Simulation summary

Compound	Space group	Functional	Result
AuPt	Pm-3m	DFT-PBEsol	unit cell volume 32.04 Å³; number of atoms in the cell 2; volume per atom 16.02 Å³
NbFeNi	Imma	DFT-r2SCAN	cell volume (Z = 4) 158.2 Å³
AlCo5	P-62m	DFT-PBEsol	volume of the unit cell 64.21 Å³; number of formula units Z 1
tetragonal AuBr3Cs perovskite	-	DFT-r2SCAN	volume of the conventional unit cell (Z = 4) 698.6 Å³
Ge2O6SnZr	R3m	DFT (LDA)	unit cell volume (hexagonal axes) 409.5 Å³; number of formula units Z 3; volume per atom 13.65 Å³
O4SnTi	I4_1md	MS-B86bl	volume of the unit cell 278.1 Å³; number of atoms in the cell 24
NbOTe	P4/nmm	r2SCAN+rVV10	unit cell volume (6 atoms) 112.0 Å³
BeCaO5Y2	Pnma	DFT-r2SCAN	cell volume (36 atoms) 401.4 Å³; volume per atom 11.15 Å³
NaO6ScSn2	P4/mmm	SevenNet-l3i5+D3(BJ) (machine-learned potential)	conventional cell volume (Z = 1) 127.6 Å³
Cl6Cs2LiTb	Fm-3m	r2SCAN+rVV10	cell volume V (40 atoms) 1125 Å³; volume per atom 28.13 Å³
Ba2ZnWO6	Fm-3m	BEEF-vdW	volume of the conventional unit cell 558.6 Å³; number of atoms in the cell 40
rock-salt TaC	Fm-3m	DFT-r2SCAN	unit cell volume 88.83 Å³; number of formula units Z 4